When epsilon-NbN in P6_3/mmc is calculated with r2SCAN (remark: has imaginary modes), the most imaginary phonon frequency is -203 cm-1 and the highest phonon frequency is 563 cm-1. When Hf5Ru3 in P4/mmm is calculated with HSE06, the bulk modulus is 173 GPa. When a vacancy of O next to a vacancy of O in HfSiO4 in I41/amd is calculated with HSE06, the transition level above valence band (0/-2) is 6.12 eV, the transition level below conduction band (0/-2) is 1.12 eV, the transition level above valence band (-2/-3) is 6.59 eV, the transition level below conduction band (-2/-3) is 0.65 eV, the transition level above valence band (-3/-4) is 6.85 eV and the transition level below conduction band (-3/-4) is 0.39 eV. When a neutral O vacancy in Zn3Ta2O8 in C2/c (8f site at (0.2, 0.38, 0.35), O-rich conditions) is calculated with r2SCAN, the defect formation energy is 5.16 eV. We ran r2SCAN+U and HSE06 on CuCrF6 in R-3 and found that its highest polar longitudinal frequency is 604 cm-1. We ran r2SCAN on AgAl3As2Te2 in P-4m2 (+1.6% biaxial strain in the (100) plane) (remark: doubtful) and found that its mean electronic relative permittivity is 8.060 and its long-wavelength refractive index (mean over directions) is 2.839. When hexagonal CsMgCl3 in P63/mmc is calculated with r2SCAN+U, the shear modulus is 8 GPa and the Young's modulus is 21 GPa. We ran r2SCAN on CuPdP2O7 in C2 and found that its electron density of states mass is 8.7 m_e, its effective density of conduction states at 300 K is 6.5e+20 per cm³, its distance to the next conduction band of its spin is 0.47 eV, its hole mass is 12 m_e, its hole density of states mass is 12 m_e and its effective density of valence states at 300 K is 1e+21 per cm³.